Simulation summary

Zr$_{4}$GaGe in #97 was studied in r2SCAN, where its reflectance (λ = 450 nm) equals 49 %, its reflectance (λ = 550 nm) equals 48 %, its reflectance (λ = 633 nm) equals 50 % and its reflectance (λ = 650 nm) equals 50 %.

The point defect $\mathrm{Se_{S}}$ in skutterudite Co$_{2}$Ge$_{3}$S$_{3}$ (Wyckoff position 18f (0.05, 0.45, 0.1), at the chemical potential limit most favorable to the defect) was studied in r²SCAN with HSE06 band edges, where its ΔH$_{f}$ (E$_{F}$ = E$_{VBM}$ + E$_{g}$/2) equals 0.08 eV.

Within r2SCAN, Hf$_{4}$IrPt$_{3}$ in #25 is found to have a mean Bader basin volume V$_{Bader}$ of Hf of 13.0 Å³, a mean Bader basin volume V$_{Bader}$ of Ir of 24.0 Å³ and a mean Bader basin volume V$_{Bader}$ of Pt of 23.9 Å³.

CsGeAs in #156 was studied in PET-OMat-S (machine-learned potential), where its Voigt–Reuss–Hill shear modulus equals 7.74 GPa, its Hill Young's modulus E$_{H}$ equals 21.02 GPa, its C11 equals 39.95 GPa, its C12 equals 16.77 GPa, its C13 equals 17.10 GPa and its C33 equals 40.87 GPa.

RbTiIO$_{6}$ in #149 was studied in r2SCAN, where its energy separation between the two highest valence bands equals 0.17 eV.

Within r²SCAN+SOC, electrons in defect chalcopyrite CdGa2Te4 in I-4 is found to have a peak thermoelectric power factor per relaxation time at 300 K of 13 ×10¹⁰ W/(m K² s), a peak thermoelectric power factor per relaxation time at 600 K of 40 ×10¹⁰ W/(m K² s) and a peak thermoelectric power factor per relaxation time at 900 K of 67 ×10¹⁰ W/(m K² s).

glassy SiC$_{0.099}$ (2.411 g/cc) was studied in r²SCAN+rVV10 (remark: a learned potential made the glass; this method failed its lab check; its conductivities tend to be low), where its thermal conductivity at 600 K from Allen-Feldman theory equals 0.802 W/m·K.

monoclinic InGa$_{3}$N$_{4}$(010) [wurtzite (11-20)] covered by rhombohedral LiPb(10-11) was studied in r²SCAN+rVV10, where its closest atomic contact across the interface equals 1.85 Å and its interfacial dipole equals -1.50 eV.

Within r²SCAN+rVV10 shifted to the HSE06 gap, NaOsCl6 in P42/m is found to have a refractive index extrapolated to infinite wavelength of 2.14, an electronic dielectric constant of 4.58, a refractive index at 589 nm of 2.44, a long-wavelength refractive-index anisotropy of 0.029, a birefringence at 589 nm of 0.138 and a direct absorption onset at α = 1 μm⁻¹ of 2.35 eV.

Within LDA, TlInSe$_{2}$O$_{6}$F$_{2}$ in #6 is found to have a volume of 15.1 Å³/atom.

Within r2SCAN, Mg$_{3}$Ga$_{9}$Al$_{2}$ in #71 is found to have an imaginary part of the dielectric constant due to interband transitions at 3 eV of 14 and an imaginary part of the dielectric constant due to interband transitions at 5 eV of 2.5.

Within r2SCAN, V$_{2}$Pd$_{4}$Au in #12 is found to have a density of 11.52 g/cm3, a decomposition energy (negative if stable) of 28 meV atom⁻¹, a cohesive energy of the solid of 4.43 eV atom⁻¹ and a total density of states (TDOS) at E$_{F}$ of 0.71 per eV per atom.

As measured, YP (Fm-3m) has a band gap of 1.0 eV. YP in P-6m2 was studied in r²SCAN+rVV10, where its calculated electronic band gap equals 0.00 eV.

Within r2SCAN, TmFePd6 in P4/mmm (remark: 4f moments left out) is found to have a max. atomic moment of 3.60 μ_B, a spontaneous magnetization of 0.41 T, an absolute spin polarisation at the Fermi level of 23 % and an energy change from FM to the most stable non-FM ordering of 37 meV per magnetic atom.

Within r²SCAN+U, CoSeO4·H2O in C2/c (remark: without LO-TO splitting) is found to have an ω$_{max}$(Γ) of 3332 cm-1.

Fe$_{4}$Ni$_{5}$Rh$_{4}$ in #87 was studied in r2SCAN, where its volume equals 12.2 Å³/atom.